DFT results

* Sr4SeTeS2 (Cmmm): PET-OMat-S (machine-learned potential) unit cell volume 501.6 Å³, number of atoms in the cell 16
* HfAlC (P-1): DFT-r2SCAN unit cell volume (72 atoms) 984.2 Å³
* low quartz (SiO$_2$): BKS (force field) unit cell volume 114.5 Å³, number of formula units Z 3
* CsRbTl$_2$F$_6$ (cesium rubidium thallium fluoride) (R3, rhombohedral): DFT-r2SCAN unit cell volume (hexagonal axes) 636.9 Å³, number of formula units Z 3
* Na$_2$HgBr$_2$I$_2$ (P1, triclinic): HSE03+SOC unit cell volume 292.9 Å³, number of formula units Z 1
* CaCd2Zn2Se5 (R3m): PET-OMAD-S (machine-learned potential) unit cell volume (hexagonal axes) 804.6 Å³, number of atoms in the cell 30
* SiGe$_2$ (C222$_1$, orthorhombic): PET-OMat-S (machine-learned potential) unit cell volume (24 atoms) 490.2 Å³
* RbLuO$_2$ (rubidium lutetium oxide) (P6$_3$/mmc, hexagonal): DFT-PBEsol unit cell volume (8 atoms) 127.2 Å³
* AgHF$_2$ (R-3m, rhombohedral): DFT-PBEsol unit cell volume (hexagonal axes, Z = 3) 165.7 Å³
* NbAs$_2$ (niobium arsenide) (C2/m, monoclinic): DFT-r2SCAN unit cell volume 218.6 Å³, number of formula units Z 4
* Ni$_3$Cu$_2$Ga intermetallic (Cmmm, orthorhombic): r2SCAN+rVV10 unit cell volume 132.5 Å³, number of atoms in the cell 12, volume per atom 11.05 Å³
* MnAu$_5$ intermetallic (P4/mmm, tetragonal): DFT-r2SCAN unit cell volume 103.3 Å³, number of atoms in the cell 6
* Ni$_3$Ag$_3$Ga$_2$ intermetallic (Pmmm, orthorhombic): DFT-HSE06 unit cell volume 111.7 Å³, number of formula units Z 1
* MnAu$_2$ intermetallic (I4/mmm, tetragonal): DFT-r2SCAN unit cell volume 100.4 Å³, number of atoms in the cell 6
* CaSn$_2$Te$_3$ (calcium tin telluride) (P-3m1, trigonal): DFT-r2SCAN unit cell volume (6 atoms) 197.0 Å³
* Au$_2$In$_3$ intermetallic (P-3m1, trigonal): DFT-PBEsol unit cell volume (5 atoms) 113.1 Å³